Y4ScMg3 (P4/mmm) / r2SCAN / net moment 0.00 μB per atom